MoSTe in Cm by PET-OMat-S+D3(BJ) (machine-learned potential) (remark: without LO-TO splitting) -> highest phonon wavenumber at q = 0 (without LO–TO splitting) 417 cm⁻¹
GeV2O4F2 in Pnma by r2SCAN+U (remark: without LO-TO splitting) -> highest phonon wavenumber at q = 0 (without LO–TO splitting) 829 cm⁻¹